MgCdZn2O4 (Amm2)
functional: GGA-PBEsol
volume of the unit cell: 215.4 Å³
number of formula units Z: 2

WTa₃Te₈ (P6̄m2, #187)
functional: rev-vdW-DF2
volume of the unit cell (12 atoms): 319.0 Å³

Mg₅ZnS₆ (Cmmm, #65)
functional: GGA-PBE
volume of the unit cell: 423.2 Å³
number of formula units Z: 2

LiPa₃S₈ (Amm2, #38)
functional: r2SCAN+rVV10
volume of the unit cell (24 atoms): 616.6 Å³